Li10Ge5IrO18 (space group C2) by r²SCAN -> cell volume V (Z = 2) 620.8 Å³
orthorhombic silver(II) fluoride by r2SCAN+rVV10 -> cell volume V 163.2 Å³, number of atoms in the cell 12, volume per atom 13.60 Å³
orthorhombic calcium thorium germanide CaThGe3 (space group Immm, No. 71) by r²SCAN -> cell volume V 477.0 Å³, number of atoms in the cell 20
orthorhombic Al2BAs3 (space group Imm2, No. 44) by GGA-PBEsol -> cell volume V (12 atoms) 234.6 Å³